DFT results

Formula; Space group; Functional; Conventional cell volume (Z = 2) [Å³]; Volume per atom [Å³]
epsilon-Ag3Sn; Pmmn; PBEsol; 145.2; 18.16